Calculated properties

* LiV3O6 (space group P1): r2SCAN+U+rVV10 volume of the conventional unit cell 96.90 Å³, number of formula units Z 1
* InNi2Al (space group P4/mmm): DFT-r2SCAN volume of the conventional unit cell 53.71 Å³, number of formula units Z 1, volume per atom 13.43 Å³
* zirconium diselenide (ZrSe2) (space group P2_1/m): DFT-r2SCAN volume of the conventional unit cell (6 atoms) 141.8 Å³
* In2B2Al3As7 (space group R3m): DFT-PBEsol volume of the conventional unit cell (hexagonal axes) 911.5 Å³, number of formula units Z 3, volume per atom 21.70 Å³
* TaWMo4 (space group P-3m1): optB88-vdW volume of the conventional unit cell (6 atoms) 96.97 Å³, volume per atom 16.16 Å³
* ScIn2BN4 (space group C2/m): PET-OMat-S (machine-learned potential) volume of the conventional unit cell (Z = 2) 179.9 Å³
* CrCoNi2B4 (space group Pm): DFT-PBEsol volume of the conventional unit cell 63.01 Å³, number of formula units Z 1
* PdPtSbAs (space group P3m1): DFT-PBEsol volume of the conventional unit cell (Z = 1) 75.66 Å³
* ordered Zr0.75Ti0.25GeO3 (space group Pm): DFT-HSE06 volume of the conventional unit cell 275.4 Å³, number of atoms in the cell 20
* Cd4HfSnO8 (space group P2/m): SevenNet-l3i5 (machine-learned potential) volume of the conventional unit cell (Z = 1) 186.5 Å³
* ordered Bi2Te0.5S2.5 (space group Pmn2_1): HSE06+D3 volume of the conventional unit cell (20 atoms) 537.2 Å³
* K6OTe2 (space group Fm-3m): DFT-HSE06 volume of the conventional unit cell (36 atoms) 1243 Å³, volume per atom 34.53 Å³
* Sc2InCu3O6 (space group C2/m): MACE-MPA-0+D3(BJ) (machine-learned potential) volume of the conventional unit cell (24 atoms) 318.2 Å³
* AlIr2O6 (space group C2/m): DFT-r2SCAN volume of the conventional unit cell (36 atoms) 361.8 Å³, volume per atom 10.05 Å³
* NiIrZn (space group I4mm): DFT-r2SCAN volume of the conventional unit cell (6 atoms) 76.68 Å³
* Cd5SSeTe3 (space group R3m): PET-MAD-S 1.6 (machine-learned potential) volume of the conventional unit cell (hexagonal axes) 955.0 Å³, number of formula units Z 3, volume per atom 31.83 Å³